| Crystal | Symmetry | Functional | Remark | Result |
|---|---|---|---|---|
| Dy2Ge6Se9 | R-3m, No. 166 | r²SCAN+rVV10 | - | unit-cell volume (hexagonal axes, Z = 3) 1215 Å³ |
| La2CoPtGe4 | Amm2 | r2SCAN | - | volume of the unit cell (16 atoms) 322.5 Å³; volume per atom 20.15 Å³ |
| VOF3 | I4_1/a, No. 88 | r2SCAN | - | unit-cell volume 1063 Å³; number of formula units Z 16; volume per atom 13.29 Å³ |
| alpha-SrSi2 | - | WC | - | volume of the unit cell 274.9 Å³; number of atoms in the cell 12 |
| NaTlF4 | P4/mmm, No. 123 | r2SCAN | - | unit-cell volume (6 atoms) 77.28 Å³ |
| CoPd3 | C2/m, No. 12 | PBEsol | - | cell volume V (Z = 2) 109.5 Å³ |
| HfTaW2C4 | C2/m, No. 12 | OFR2 | - | unit-cell volume 176.0 Å³; number of formula units Z 2 |
| Cd2Zn2S3Se | Pmm2 | r2SCAN | - | volume of the unit cell 184.9 Å³; number of formula units Z 1 |
| NbOsAs | F-43m, No. 216 | PET-OMat-S (machine-learned potential) | - | unit cell volume 219.2 Å³; number of atoms in the cell 12 |
| InAl7N5As3 | Pm, No. 6 | r2SCAN | - | volume of the unit cell 239.1 Å³; number of formula units Z 1 |
| Ra2CuHgO4 | P4/mmm, No. 123 | r2SCAN | - | volume of the conventional unit cell 153.8 Å³; number of atoms in the cell 8; volume per atom 19.23 Å³ |
| W8CoAl | Cmmm, No. 65 | r2SCAN | - | conventional cell volume 305.8 Å³; number of formula units Z 2 |
| Ba2PdAg3Ga4 | P-4m2, No. 115 | PET-OMat-S (machine-learned potential) | - | volume of the conventional unit cell (Z = 1) 237.3 Å³ |
| spinel Hf3N4 | - | PBEsol | - | cell volume 730.1 Å³; number of atoms in the cell 56 |
| TiMo2Al | F-43m | r2SCAN | - | unit cell volume 248.1 Å³; number of formula units Z 4 |
| LaYNi4Ga2 | P-6m2, No. 187 | r2SCAN | - | volume of the conventional unit cell (8 atoms) 138.2 Å³; volume per atom 17.28 Å³ |
| Ac2HgO4 | C2/m | r2SCAN | - | volume of the unit cell (Z = 4) 547.4 Å³ |
| BaMgTe2 | R3m | PET-MAD-S 1.6 (machine-learned potential) | - | cell volume (hexagonal axes) 406.9 Å³; number of formula units Z 3 |
| Sr3VBiO8 | R3m, No. 160 | TM | - | volume of the conventional unit cell (hexagonal axes) 603.1 Å³; number of atoms in the cell 39 |
| Cd2Hg2SeTe3 | Fmm2, No. 42 | PBEsol | - | volume of the unit cell 1052 Å³; number of formula units Z 4; volume per atom 32.89 Å³ |
| Mn2NAs | P-6m2, No. 187 | PBEsol | - | volume of the unit cell 41.46 Å³; number of formula units Z 1 |
| Sn3Si5Ge4 | P31m | GFN1-xTB (tight binding) | - | cell volume 302.8 Å³; number of atoms in the cell 12 |
| Pb3Si5 | P3m1, No. 156 | PBE | - | conventional cell volume (Z = 1) 218.9 Å³; volume per atom 27.36 Å³ |
| CdTe | Pmmn, No. 59 | PBEsol | - | conventional cell volume 448.6 Å³; number of formula units Z 6; volume per atom 37.39 Å³ |
| V2WMn2 | R-3m, No. 166 | r2SCAN | doubtful: a missing or small moment may come from starting with too little spin, or none | volume of the conventional unit cell (hexagonal axes, 15 atoms) 188.5 Å³; volume per atom 12.57 Å³ |
| CrB-type SrGe | Cmcm | PBEsol | - | unit-cell volume 223.5 Å³; number of atoms in the cell 8; volume per atom 27.93 Å³ |
| KLi2As | Pmmn, No. 59 | HSE06 | - | cell volume (Z = 2) 186.2 Å³; volume per atom 23.28 Å³ |
| Sn3SiC2 | P3m1 | r²SCAN+rVV10 | - | volume of the conventional unit cell 112.5 Å³; number of formula units Z 1 |
| LiSmSe2 | I41/amd | r²SCAN+rVV10 | - | volume of the conventional unit cell (Z = 4) 385.9 Å³ |
| CaPd4 | Imma | r2SCAN | - | volume of the conventional unit cell 339.2 Å³; number of formula units Z 4; volume per atom 16.96 Å³ |
| CaGe3Cl8 | Cm, No. 8 | r²SCAN+rVV10 | - | cell volume V 711.6 Å³; number of formula units Z 2; volume per atom 29.65 Å³ |
| VWAl | Cmcm | vdW-DF2 | - | conventional cell volume (12 atoms) 184.8 Å³ |